## Ba3CeTh2N6 (barium cerium thorium nitride) (C2/m)
r2SCAN shifted to the HSE06 gap results
refractive index n (λ → ∞): 2.77
optical dielectric constant: 7.66
589 nm refractive index: 2.89
optical anisotropy Δn in the long-wavelength limit: 0.085
birefringence value (Δn) at λ = 589 nm: 0.144
direct absorption onset at α = 1 μm⁻¹: 1.31 eV

## apatite-type Cd5P3O12Cl
r2SCAN shifted to the HSE06 gap results
refractive index n (λ → ∞): 1.79
optical dielectric constant: 3.21
589 nm refractive index: 1.81
optical anisotropy Δn in the long-wavelength limit: 0.002
birefringence value (Δn) at λ = 589 nm: 0.002
reciprocal dispersive power: 52

## Rb2KTaSe4 (I-42m)
r2SCAN+rVV10 shifted to the HSE06 gap results
refractive index n (λ → ∞): 2.11
optical dielectric constant: 4.47
589 nm refractive index: 2.26
optical anisotropy Δn in the long-wavelength limit: 0.001
birefringence value (Δn) at λ = 589 nm: 0.003
reciprocal dispersive power: 8.4

## K2LiMnO4 (potassium lithium manganese oxide) (C2/m)
r2SCAN+U shifted to the HSE06 gap results
refractive index n (λ → ∞): 1.80
optical dielectric constant: 3.25
589 nm refractive index: 1.85
optical anisotropy Δn in the long-wavelength limit: 0.022
birefringence value (Δn) at λ = 589 nm: 0.022
reciprocal dispersive power: 20